Within r²SCAN+U, Cl7 Rh1 Ti1 (space group #48) is found to have a shear modulus of elasticity of 7 GPa and a Young's modulus of elasticity of 19 GPa.
Within r²SCAN+rVV10, As2 P1 Sn2 Sr2 (space group #12) is found to have a shear modulus of elasticity of 20.8 GPa, a Young's modulus of elasticity of 54.2 GPa, a Poisson ratio of 0.30, a density of 4.87 g/cm^3, a bulk modulus B of 45.6 GPa and a universal anisotropy index A^U of 1.1.
Ag3 La1 S3 (space group #148) was studied in r²SCAN, where its shear modulus of elasticity equals 22 GPa and its Young's modulus of elasticity equals 58 GPa.
Within r²SCAN, Ag2 Ba4 Ga1 (space group #166) is found to have a shear modulus of elasticity of 11.9 GPa, a Young's modulus of elasticity of 29.9 GPa, a Poisson ratio of 0.25, a density of 5.09 g/cm^3, a bulk modulus B of 20.1 GPa and a universal anisotropy index A^U of 0.21.
Within r²SCAN, La3 Pd4 Zn4 (space group #71) is found to have a shear modulus of elasticity of 19 GPa and a Young's modulus of elasticity of 52 GPa.
SrSc4Ru4 (space group P4/nmm) was studied in r²SCAN, where its shear modulus of elasticity equals 24 GPa and its Young's modulus of elasticity equals 64 GPa.
Within r²SCAN, Co1 Se4 V2 (space group #12) is found to have a shear modulus of elasticity of 43.7 GPa, a Young's modulus of elasticity of 109 GPa, a Poisson ratio of 0.24, a density of 5.99 g/cm^3, a bulk modulus B of 70.2 GPa and a universal anisotropy index A^U of 0.41.
Ir6 Ni2 Rh3 W5 (space group #6) was studied in r²SCAN, where its shear modulus of elasticity equals 157 GPa and its Young's modulus of elasticity equals 407 GPa.
Within r²SCAN, YCoIn2 (space group Cmcm) is found to have a shear modulus of elasticity of 36.0 GPa, a Young's modulus of elasticity of 93.3 GPa, a Poisson ratio of 0.30, a density of 7.41 g/cm^3, a bulk modulus B of 75.3 GPa and a universal anisotropy index A^U of 3.1.
Ba3DyRu2O9 (space group P63/mmc) was studied in r²SCAN, where its shear modulus of elasticity equals 56.3 GPa, its Young's modulus of elasticity equals 148 GPa, its Poisson ratio equals 0.31, its density equals 6.99 g/cm^3, its bulk modulus B equals 132 GPa and its universal anisotropy index A^U equals 0.23.
Ag1 Cu3 La4 (space group #25) was studied in r²SCAN, where its shear modulus of elasticity equals 10.3 GPa, its Young's modulus of elasticity equals 28.9 GPa, its Poisson ratio equals 0.40, its density equals 6.83 g/cm^3, its bulk modulus B equals 48.7 GPa and its universal anisotropy index A^U equals 1.3.
C₉H₈BrNO₂ (space group #2) was studied in r²SCAN+rVV10, where its shear modulus of elasticity equals 5.4 GPa, its Young's modulus of elasticity equals 14.3 GPa, its Poisson ratio equals 0.34, its density equals 1.91 g/cm^3, its bulk modulus B equals 12.9 GPa and its universal anisotropy index A^U equals 8.1.
Co4 In1 Ti3 (space group #166) was studied in r²SCAN, where its shear modulus of elasticity equals 96.2 GPa, its Young's modulus of elasticity equals 241 GPa, its Poisson ratio equals 0.25, its density equals 7.53 g/cm^3, its bulk modulus B equals 161 GPa and its universal anisotropy index A^U equals 0.05.
Within r²SCAN, B6 Co21 In2 (space group #225) is found to have a shear modulus of elasticity of 71.3 GPa, a Young's modulus of elasticity of 192 GPa, a Poisson ratio of 0.34, a density of 8.70 g/cm^3, a bulk modulus B of 202 GPa and a universal anisotropy index A^U of 0.37.
Cu2 Mn1 S4 Si1 (space group #121) was studied in r²SCAN, where its shear modulus of elasticity equals 31.0 GPa, its Young's modulus of elasticity equals 82.6 GPa, its Poisson ratio equals 0.33, its density equals 3.83 g/cm^3, its bulk modulus B equals 82.6 GPa and its universal anisotropy index A^U equals 0.78. Experimentally, Cu2 Mn1 S4 Si1 (orthorhombic, Pmn21) has a density of 3.8 g/cm³.
Au1 La1 Sn1 Sr1 (space group #216) was studied in r²SCAN, where its shear modulus of elasticity equals 24.9 GPa, its Young's modulus of elasticity equals 64.1 GPa, its Poisson ratio equals 0.29, its density equals 7.53 g/cm^3, its bulk modulus B equals 50.6 GPa and its universal anisotropy index A^U equals 0.08.
Ba1 Ge1 Si1 (space group #11) was studied in r²SCAN, where its shear modulus of elasticity equals 20 GPa and its Young's modulus of elasticity equals 50 GPa.
Within r²SCAN+rVV10, C₅H₁₁NO₅S (space group #2) is found to have a shear modulus of elasticity of 5.1 GPa, a Young's modulus of elasticity of 13.9 GPa, a Poisson ratio of 0.35, a density of 1.70 g/cm^3, a bulk modulus B of 14.9 GPa and a universal anisotropy index A^U of 5.7.
Within r²SCAN, LaP₂ (lanthanum diphosphide) (space group #14) is found to have a shear modulus of elasticity of 44.1 GPa, a Young's modulus of elasticity of 110 GPa, a Poisson ratio of 0.25, a density of 4.83 g/cm^3, a bulk modulus B of 73.5 GPa and a universal anisotropy index A^U of 0.24. When LaP2 (high-temperature LaAs2 type, Cc) is measured, the density is 4.86 g/cm³ (single crystal).
Mn₂ZrF₈·6H₂O (space group #15) was studied in r²SCAN+U+rVV10, where its shear modulus of elasticity equals 17.0 GPa, its Young's modulus of elasticity equals 45.8 GPa, its Poisson ratio equals 0.34, its density equals 2.93 g/cm^3, its bulk modulus B equals 48.8 GPa and its universal anisotropy index A^U equals 0.36.
Within r²SCAN+rVV10, Rb2BaO2 (space group P-3m1) is found to have a shear modulus of elasticity of 13 GPa and a Young's modulus of elasticity of 34 GPa.
Within r²SCAN, Li5 Na2 Sn4 (space group #166) is found to have a shear modulus of elasticity of 11.5 GPa, a Young's modulus of elasticity of 30.0 GPa, a Poisson ratio of 0.30, a density of 3.61 g/cm^3, a bulk modulus B of 24.9 GPa and a universal anisotropy index A^U of 2.4.
Within r²SCAN, Fe5 Ni1 Pt4 (space group #47) is found to have a shear modulus of elasticity of 81.7 GPa, a Young's modulus of elasticity of 217 GPa, a Poisson ratio of 0.33, a density of 13.8 g/cm^3, a bulk modulus B of 211 GPa and a universal anisotropy index A^U of 0.82.
As1 Cd1 P1 Sn1 (space group #9) was studied in r²SCAN+rVV10, where its shear modulus of elasticity equals 28.2 GPa, its Young's modulus of elasticity equals 73.5 GPa, its Poisson ratio equals 0.30, its density equals 5.27 g/cm^3, its bulk modulus B equals 62.4 GPa and its universal anisotropy index A^U equals 0.76.